Formula  Symmetry  Method  Remark  Result
rubidium difluoroiodate  Pca2₁  r2SCAN meta-GGA  signs depend on the cell's orientation  electronic EO coefficient r33^el 3.09 pm/V; electronic EO coefficient r42^el 0.44 pm/V; electronic EO coefficient r13^el 0.06 pm/V; electronic EO coefficient r23^el 0.47 pm/V; electronic EO coefficient r51^el 0.06 pm/V
beryllium sulfate  I4̄  r2SCAN meta-GGA  signs depend on the cell's orientation  electronic EO coefficient r63^el -0.48 pm/V; electronic EO coefficient r41^el -0.48 pm/V; electronic EO coefficient r13^el -0.10 pm/V; electronic EO coefficient r51^el -0.10 pm/V
Mg4TeSe3  R3m  r²SCAN and r²SCAN+rVV10  signs depend on the cell's orientation  electronic EO coefficient r13^el 0.57 pm/V; electronic EO coefficient r22^el -0.76 pm/V; electronic EO coefficient r51^el 0.58 pm/V; electronic EO coefficient r33^el -1.09 pm/V
ordered Sr₀.₅Ca₀.₅Te₀.₅Se₀.₅  R3m  r²SCAN and r²SCAN+rVV10  signs depend on the cell's orientation  electronic EO coefficient r33^el 0.03 pm/V; electronic EO coefficient r13^el -0.02 pm/V; electronic EO coefficient r22^el 0.01 pm/V; electronic EO coefficient r51^el -0.02 pm/V
Ta₂Ca₃Na₂O₉  R32  r2SCAN meta-GGA  signs depend on the cell's orientation  electronic EO coefficient r11^el -0.80 pm/V; electronic EO coefficient r41^el 0.00 pm/V
Al₂ZnTe₃Se  P1  r²SCAN and r²SCAN+rVV10  signs depend on the cell's orientation  electronic EO coefficient r41^el -2.68 pm/V; electronic EO coefficient r52^el -2.67 pm/V; electronic EO coefficient r63^el -2.69 pm/V; electronic EO coefficient r51^el 0.35 pm/V; electronic EO coefficient r23^el -0.43 pm/V; electronic EO coefficient r43^el -0.31 pm/V
yttrium scandate  P6₃cm  r2SCAN meta-GGA  signs depend on the cell's orientation  electronic EO coefficient r33^el -0.20 pm/V; electronic EO coefficient r13^el 0.10 pm/V; electronic EO coefficient r51^el 0.09 pm/V
NbCsB₂O₆  Pmn2₁  r2SCAN meta-GGA  signs depend on the cell's orientation  electronic EO coefficient r33^el -0.46 pm/V; electronic EO coefficient r13^el 0.16 pm/V; electronic EO coefficient r51^el 0.15 pm/V; electronic EO coefficient r23^el 0.02 pm/V; electronic EO coefficient r42^el 0.02 pm/V
B₈O  Cm  r2SCAN meta-GGA  signs depend on the cell's orientation  electronic EO coefficient r33^el 0.72 pm/V; electronic EO coefficient r23^el -0.58 pm/V; electronic EO coefficient r42^el -0.60 pm/V; electronic EO coefficient r62^el 0.26 pm/V; electronic EO coefficient r31^el -0.23 pm/V; electronic EO coefficient r53^el -0.23 pm/V
ZnGa2GeN4  I-42m  r2SCAN meta-GGA  signs depend on the cell's orientation  electronic EO coefficient r63^el 0.67 pm/V; electronic EO coefficient r41^el 0.67 pm/V
CuBO₂  I4̄2d  r2SCAN meta-GGA  signs depend on the cell's orientation  electronic EO coefficient r63^el 0.43 pm/V; electronic EO coefficient r41^el 0.42 pm/V
ScAgSeS  R3m  r2SCAN meta-GGA  signs depend on the cell's orientation  electronic EO coefficient r22^el -0.85 pm/V; electronic EO coefficient r33^el 0.21 pm/V; electronic EO coefficient r51^el 1.15 pm/V; electronic EO coefficient r13^el 1.13 pm/V
epsilon-indium monoselenide  P6̄m2  r²SCAN and r²SCAN+rVV10  signs depend on the cell's orientation  electronic EO coefficient r22^el 2.89 pm/V
Na3PS4  I-43m  r2SCAN meta-GGA  signs depend on the cell's orientation  electronic EO coefficient r41^el -2.59 pm/V
half-Heusler RhScTe  -  r2SCAN meta-GGA  signs depend on the cell's orientation  electronic EO coefficient r41^el 7.71 pm/V
CdBeS2  Pmc21  r2SCAN meta-GGA  signs depend on the cell's orientation  electronic EO coefficient r33^el -1.68 pm/V; electronic EO coefficient r23^el 0.91 pm/V; electronic EO coefficient r42^el 0.92 pm/V; electronic EO coefficient r51^el 0.20 pm/V; electronic EO coefficient r13^el 0.22 pm/V
LiC₃O₃N₃H₃Cl  R3m  r²SCAN and r²SCAN+rVV10  signs depend on the cell's orientation  electronic EO coefficient r33^el -0.16 pm/V; electronic EO coefficient r51^el -0.26 pm/V; electronic EO coefficient r22^el -0.75 pm/V; electronic EO coefficient r13^el -0.18 pm/V
ordered MgTe₀.₅Se₀.₅  I4̄2d  r²SCAN and r²SCAN+rVV10  signs depend on the cell's orientation  electronic EO coefficient r63^el 1.14 pm/V; electronic EO coefficient r41^el 1.13 pm/V
MgZnSe2  Cm  r²SCAN and r²SCAN+rVV10  signs depend on the cell's orientation  electronic EO coefficient r11^el -1.56 pm/V; electronic EO coefficient r23^el 1.26 pm/V; electronic EO coefficient r42^el 1.29 pm/V; electronic EO coefficient r31^el 0.91 pm/V; electronic EO coefficient r53^el 0.89 pm/V; electronic EO coefficient r21^el 0.68 pm/V
AgIn5Te8  P-42m  r²SCAN and r²SCAN+rVV10  signs depend on the cell's orientation  electronic EO coefficient r41^el 6.26 pm/V; electronic EO coefficient r63^el 6.31 pm/V
8H-zinc sulfide  P6₃mc  r2SCAN meta-GGA  signs depend on the cell's orientation  electronic EO coefficient r33^el -1.56 pm/V; electronic EO coefficient r13^el 0.73 pm/V; electronic EO coefficient r51^el 0.73 pm/V
ordered Sr₀.₅Ca₀.₅Se₀.₅S₀.₅  R3m  r²SCAN and r²SCAN+rVV10  signs depend on the cell's orientation  electronic EO coefficient r33^el -0.02 pm/V; electronic EO coefficient r22^el 0.02 pm/V; electronic EO coefficient r13^el -0.02 pm/V; electronic EO coefficient r51^el -0.02 pm/V
Zn5SeS4  I-4m2  r2SCAN meta-GGA  signs depend on the cell's orientation  electronic EO coefficient r13^el 1.49 pm/V; electronic EO coefficient r51^el 1.49 pm/V